{"formula": "La3Ni2PdSn3", "sg": "P-62m, no. 189", "xc": "DFT (r2SCAN)", "DOS at the Fermi level (SOC included) [per eV per atom]": 0.30}
{"formula": "Ra4IrI4", "sg": "C2/m", "xc": "r2SCAN+rVV10", "DOS at the Fermi level (SOC included) [per eV per atom]": 0.30}
{"formula": "Hg2SeTl2", "sg": "R-3m, no. 166", "xc": "r2SCAN+rVV10", "DOS at the Fermi level (SOC included) [per eV per atom]": 0.13}
{"formula": "Al3IrMg2", "sg": "R-3m, no. 166", "xc": "DFT (r2SCAN)", "DOS at the Fermi level (SOC included) [per eV per atom]": 0.32, "cohesive energy including spin-orbit coupling [eV per atom]": 3.86}